First-principles data

[r2SCAN] In11Sb3O24 (P1): elastic constant (C45) = 3.1 GPa, elastic constant (C46) = 1.1 GPa, elastic constant (C56) = 8.7 GPa
[r2SCAN] NiRh2Te4 (Fd-3m): elastic constant (C11) = 159 GPa, elastic constant (C12) = 64.7 GPa, elastic constant (C44) = 31.1 GPa
[r2SCAN] orthorhombic strontium cerate: elastic constant (C11) = 208 GPa, elastic constant (C12) = 79.2 GPa, elastic constant (C13) = 95.7 GPa, elastic constant (C22) = 191 GPa, elastic constant (C23) = 83.2 GPa, elastic constant (C33) = 193 GPa
[r2SCAN+rVV10] C4H6Cl4Cu4N4 (P21/c): elastic constant (C44) = 17.7 GPa, elastic constant (C55) = 13.5 GPa, elastic constant (C66) = 12.5 GPa, elastic constant (C15) = 5.3 GPa, elastic constant (C25) = -0.4 GPa, elastic constant (C35) = 6.5 GPa
[r2SCAN+U] ordered Sr2FeW0.2Mo0.8O6 (P-1): elastic constant (C44) = 55.0 GPa, elastic constant (C55) = 85.9 GPa, elastic constant (C66) = 55.6 GPa, elastic constant (C14) = -5.8 GPa, elastic constant (C15) = -4.5 GPa, elastic constant (C16) = -0.7 GPa
[r2SCAN] iridium silver boride (IrAgB) (Fdd2): elastic constant (C11) = 277 GPa, elastic constant (C12) = 152 GPa, elastic constant (C13) = 182 GPa, elastic constant (C22) = 353 GPa, elastic constant (C23) = 133 GPa, elastic constant (C33) = 326 GPa
[r2SCAN] ruthenium vanadium sulfide (RuV3S6) (P6322): elastic constant (C11) = 177 GPa, elastic constant (C12) = 22.7 GPa, elastic constant (C13) = 39.7 GPa, elastic constant (C33) = 164 GPa, elastic constant (C44) = 86.7 GPa
[r2SCAN] La-Mg-Ga compound La3Mg4Ga4 (Immm): elastic constant (C44) = 39.3 GPa, elastic constant (C55) = 47.2 GPa, elastic constant (C66) = 55.9 GPa
[r2SCAN] strontium platinum germanide (Sr2PtGe3) (Pmm2): elastic constant (C11) = 113 GPa, elastic constant (C12) = 24.6 GPa, elastic constant (C13) = 73.3 GPa, elastic constant (C22) = 90.0 GPa, elastic constant (C23) = 17.9 GPa, elastic constant (C33) = 144 GPa
[r2SCAN] europium magnesium hydride (EuMgH4) (Cmc21): elastic constant (C44) = 27.1 GPa, elastic constant (C55) = 49.5 GPa, elastic constant (C66) = 36.0 GPa
[r2SCAN] strontium calcium lanthanum sulfide (SrCa2LaS4) (P2/m): elastic constant (C44) = 52.0 GPa, elastic constant (C55) = 50.1 GPa, elastic constant (C66) = 42.0 GPa, elastic constant (C15) = -14.0 GPa, elastic constant (C25) = 15.3 GPa, elastic constant (C35) = 0.5 GPa
[r2SCAN] Zr-Au-Al compound ZrAuAl (F-43m): elastic constant (C11) = 193 GPa, elastic constant (C12) = 94.7 GPa, elastic constant (C44) = 68.6 GPa
[r2SCAN+rVV10] TlBiTe2 (thallium bismuth telluride) (R-3m): elastic constant (C11) = 68.5 GPa, elastic constant (C12) = 17.2 GPa, elastic constant (C13) = 26.1 GPa, elastic constant (C33) = 43.3 GPa, elastic constant (C44) = 31.2 GPa, elastic constant (C14) = 17.2 GPa
[r2SCAN+rVV10] potassium zinc indium chloride (KZnInCl4) (P21/m): elastic constant (C11) = 25.2 GPa, elastic constant (C12) = 8.5 GPa, elastic constant (C13) = 14.6 GPa, elastic constant (C22) = 31.8 GPa, elastic constant (C23) = 9.6 GPa, elastic constant (C33) = 34.1 GPa
[r2SCAN+rVV10] C22H26Cd2N8O18 (P-1): elastic constant (C24) = 0.5 GPa, elastic constant (C25) = -5.1 GPa, elastic constant (C26) = -10.1 GPa, elastic constant (C34) = -2.5 GPa, elastic constant (C35) = -4.4 GPa, elastic constant (C36) = 2.2 GPa
[r2SCAN+rVV10] C16H16CuN2O5 (P-1): elastic constant (C24) = -6.8 GPa, elastic constant (C25) = -4.6 GPa, elastic constant (C26) = 4.2 GPa, elastic constant (C34) = -4.6 GPa, elastic constant (C35) = -5.0 GPa, elastic constant (C36) = 2.5 GPa
[r2SCAN+U] manganese molybdenum fluoride (MnMoF6) (P-1): elastic constant (C45) = 0.0 GPa, elastic constant (C46) = 3.1 GPa, elastic constant (C56) = -17.1 GPa
[r2SCAN] Sr-Ni-Ir-Ga compound Sr2NiIrGa4 (Amm2): elastic constant (C44) = 20.9 GPa, elastic constant (C55) = 29.8 GPa, elastic constant (C66) = 59.6 GPa
[r2SCAN] Ca-Ni-Ir-Sn compound Ca2NiIrSn4 (Amm2): elastic constant (C11) = 113 GPa, elastic constant (C12) = 82.0 GPa, elastic constant (C13) = 38.0 GPa, elastic constant (C22) = 143 GPa, elastic constant (C23) = 41.3 GPa, elastic constant (C33) = 98.2 GPa
[r2SCAN] Ba-Ni-Au compound Ba8NiAu3 (C222): elastic constant (C44) = 6.8 GPa, elastic constant (C55) = 9.3 GPa, elastic constant (C66) = 6.8 GPa
[r2SCAN] K3Lu(PO4)2 (potassium lutetium double phosphate) (P21/m): elastic constant (C11) = 90.8 GPa, elastic constant (C12) = 18.2 GPa, elastic constant (C13) = 31.9 GPa, elastic constant (C22) = 137 GPa, elastic constant (C23) = 45.4 GPa, elastic constant (C33) = 158 GPa
[r2SCAN+rVV10] C14H24AuKN2O6S2 (P-1): elastic constant (C24) = 2.4 GPa, elastic constant (C25) = -0.4 GPa, elastic constant (C26) = 2.1 GPa, elastic constant (C34) = 1.4 GPa, elastic constant (C35) = -1.8 GPa, elastic constant (C36) = -1.0 GPa
[r2SCAN] Mg-Pt-In compound Mg3Pt2In (Fd-3m): elastic constant (C11) = 157 GPa, elastic constant (C12) = 61.8 GPa, elastic constant (C44) = 25.8 GPa
[r2SCAN+rVV10] CrZr6I12 (R-3): elastic constant (C11) = 47.8 GPa, elastic constant (C12) = 11.9 GPa, elastic constant (C13) = 10.1 GPa, elastic constant (C33) = 36.6 GPa, elastic constant (C44) = 15.2 GPa, elastic constant (C14) = 1.3 GPa